Within r²SCAN with HSE06 band edges, Mg(In) in CuZn₃InS₅ (No. 1) (Wyck. 1a, frac. coords. 0.5 0.06 0.8) is found to have a transition level above valence band (0/-1) of 0.14 eV and a transition level below conduction band (0/-1) of 2.04 eV. Within r²SCAN+rVV10 with HSE06 band edges, V(In) in InGaS₃ (No. 36) (remark: further charges may be stable) is found to have a transition level above valence band (+3/+2) of 0.23 eV, a transition level below conduction band (+3/+2) of 2.54 eV, a transition level above valence band (+2/+1) of 0.35 eV, a transition level below conduction band (+2/+1) of 2.42 eV, a transition level above valence band (+1/-1) of 1.32 eV and a transition level below conduction band (+1/-1) of 1.45 eV. Si(B) in tetragonal LiBO₂ was studied in HSE06 (remark: further charges may be stable), where its transition level above valence band (+1/-1) equals 7.24 eV, its transition level below conduction band (+1/-1) equals 1.97 eV, its transition level above valence band (-1/-2) equals 8.93 eV, its transition level below conduction band (-1/-2) equals 0.29 eV, its transition level above valence band (-2/-3) equals 9.17 eV and its transition level below conduction band (-2/-3) equals 0.04 eV. V(Be) in ZnBe₃Se₄ (No. 215) was studied in r²SCAN with HSE06 band edges, where its transition level above valence band (-1/-2) equals 1.24 eV and its transition level below conduction band (-1/-2) equals 2.32 eV.